Q: What does DFT (r2SCAN) give for TaNb2Ge6 in C222, #21?
A: The Fermi-level density of states g(E_F) in the presence of SOC is 0.43 per eV per atom.

Task: estimate the hybrid DFT (HSE06) result for HgBr2·H2O in Cmc21, #36.
Answer: computed min. direct gap 3.29 eV, computed energy gap including spin-orbit interaction 3.19 eV and computed minimum direct band gap with spin-orbit coupling 3.28 eV

Task: estimate the r2SCAN+rVV10 result for CrTeS4 in P2/m, #10.
Answer: stiffness coefficient c44 10.7 GPa, stiffness coefficient c55 14.7 GPa, stiffness coefficient c66 61.6 GPa, stiffness coefficient c15 5.6 GPa, stiffness coefficient c25 -5.7 GPa and stiffness coefficient c35 -0.2 GPa

Task: estimate the r2SCAN+rVV10 result for ZnBeI4 in I222.
Answer: average volume per atom 36.0 Å3/atom

Q: What does DFT (r2SCAN) give for LaYAgAu in Amm2, #38?
A: The stiffness coefficient c11 is 97.5 GPa, the stiffness coefficient c12 is 51.9 GPa, the stiffness coefficient c13 is 65.2 GPa, the stiffness coefficient c22 is 77.9 GPa, the stiffness coefficient c23 is 56.5 GPa and the stiffness coefficient c33 is 101 GPa.

Task: estimate the r2SCAN+SOC result for V6CN5 in Amm2, #38.
Answer: average volume per atom 9.3 Å3/atom

Task: estimate the DFT (r2SCAN) result for LiCuThS3 in Cmcm.
Answer: formation energy relative to the convex hull 70 meV atom⁻¹, cohesive energy (E_coh) 4.92 eV/atom, crystal density 5.17 g/cm3 and DFT+SOC formation energy -1.539 eV/atom

Q: What does DFT (r2SCAN) give for LT-dimagnesium nickel tetrahydride (evaluated at temperature T = 300 K)?
A: The cubic-to-harmonic force ratio in percent at classical thermal displacements is 24 and the percentage contribution of tunneling to thermal conductivity is 16.

Task: estimate the r2SCAN+rVV10 shifted to the HSE06 gap result for Na2In2GeSe6 in Cc, #9.
Answer: computed optical absorption onset relative to E_g 0.32 eV, photon energy at which the direct absorption coefficient reaches 10 μm⁻¹ 3.35 eV, optical absorption coefficient for vertical transitions at a wavelength of 589 nm 0.00 per μm and ideal solar cell efficiency η (thickness L = 0.5 μm, direct absorption) 9.3 %

Q: What does hybrid DFT (HSE06) give for a neutral vacancy on the O sublattice in Ga4ZrO8 in C2/m, #12 (O-rich regime)?
A: The formation enthalpy is 4.32 eV.

Q: What does TASK give for LiBa3Zr5Nb3O21 in Cmc21, #36?
A: The computed smallest vertical gap minus fundamental gap at the TASK level is 0.00 eV.

Task: estimate the DFT (r2SCAN) result for Sr2Zn2GeSn in P-6m2, #187.
Answer: E_form -0.61 eV/atom

Task: estimate the DFT (r2SCAN) result for HoGa(110) in Pm-3m, #221.
Answer: work function 3.39 eV

Task: estimate the hybrid DFT (HSE06) result for beta-dialuminum tritelluride in P21/c, #14.
Answer: optical dielectric constant 6.19, index of refraction 2.49, n_max − n_min 0.267, optical reflectivity at photon energies below E_g 0.182 and electronic contribution to the polarizability 25.2 Å³ per formula unit

Q: What does r2SCAN+rVV10 give for Li3CePa2Te6 in C2/m, #12?
A: The computed VBM–CBM gap is 0.00 eV.

Task: estimate the HSE06 + spin-orbit coupling result for electrons in C18H12N6O4Zn in C2 (remark: The electrons are so heavy that they may hop rather than move in bands, which the calculation assumes).
Answer: thermopower at 900 K for a doping level of 1e+18 cm⁻³ -763 uV/K, thermopower at 900 K for a doping level of 1e+19 cm⁻³ -564 uV/K, thermopower at 900 K for a doping level of 1e+20 cm⁻³ -366 uV/K and thermopower at 900 K for a doping level of 1e+21 cm⁻³ -163 uV/K

Task: estimate the DFT (r2SCAN) result for dilithium oxide(001) in P42/mnm, #136 (film 18.4 angstroms in thickness).
Answer: conduction band minimum below the vacuum level 1.41 eV

Q: What does HSE06 + spin-orbit coupling give for the junction between AlP and AlAsP (P fraction 0.375), coherently strained to (110)-oriented AlP?
A: The conduction-band offset (second layer minus the first layer) is 0.00238 eV, the valence-band offset (first layer minus the second layer) is -0.539 eV, the computed band gap E_g of the first layer is 2.25 eV and the computed band gap E_g of the second layer is 1.71 eV.

Task: estimate the DFT (r2SCAN) result for La2Pd2Sb in P4/mbm, #127.
Answer: DOS at the Fermi level 0.67 per eV per atom

Q: What does hybrid DFT (HSE06) give for Ti3Cr2C2N3 in I4mm, #107 (at the lattice parameters of Zr3Cr2C2N3)?
A: The computed VBM–CBM gap is 0.00 eV.

Task: estimate the r2SCAN+rVV10 result for ErAgTe2 in P-421m, #113.
Answer: phonon free energy F_ph(50 K) 16 meV atom⁻¹, phonon free energy F_ph(100 K) 7 meV atom⁻¹, phonon free energy F_ph(200 K) -25 meV atom⁻¹, phonon free energy F_ph(298 K) -69 meV atom⁻¹, phonon free energy F_ph(600 K) -249 meV atom⁻¹ and phonon free energy F_ph(1000 K) -547 meV atom⁻¹

Task: estimate the DFT (r2SCAN) result for L12 Pd3Pt in Pm-3m, #221.
Answer: shear modulus μ 61 GPa and Young's modulus 167 GPa

Q: What does r2SCAN on a learned potential's paths give for F vacancy diffusion in orthorhombic yttrium(III) fluoride in Pnma, #62 (ion charge: -1, path: the easiest that leads in all three directions)?
A: The E_m (3D) is 0.24 eV.

Q: What does DFT (r2SCAN) give for Cs4Ca2TeS3 in Cm, #8?
A: The electron band mass is 0.35 m0.

Q: What does r2SCAN+rVV10 give for SrIn2Bi in P4/mmm?
A: The occupation n_6p per Bi atom is 3.6 and the occupied Bi 6p band center relative to the Fermi level is -2.36 eV.

Task: estimate the hybrid DFT (HSE06) result for CoAlO3 in R-3, #148.
Answer: E_form -2.19 eV/atom

Task: estimate the r2SCAN + spin-orbit coupling result for electron carriers in α-dipotassium tetrabromozincate.
Answer: thermopower at 900 K for a doping level of 1e+18 cm⁻³ -521 uV/K, thermopower at 900 K for a doping level of 1e+19 cm⁻³ -324 uV/K and thermopower at 900 K for a doping level of 1e+20 cm⁻³ -146 uV/K

Task: estimate the vdW-DF3-opt2 result for KLaSTe in R3m, #160.
Answer: average volume per atom 32.8 Å3/atom

Task: estimate the DFT (r2SCAN) result for Ca5Zn2Al in I4/mcm, #140.
Answer: bulk elastic modulus 31 GPa

Task: estimate the DFT (r2SCAN) result for CrRu3 in Imm2, #44.
Answer: stiffness coefficient c44 143 GPa, stiffness coefficient c55 158 GPa and stiffness coefficient c66 136 GPa

Q: What does DFT (r2SCAN) give for Sc2Ir3In in P-3m1, #164?
A: The maximum ρλ over the transport axes is 91.8 ×10⁻¹⁶ Ω m².

Q: What does hybrid DFT (HSE06) give for LiTl2CuTe2 in Ibam?
A: The computed VBM–CBM gap is 0.93 eV.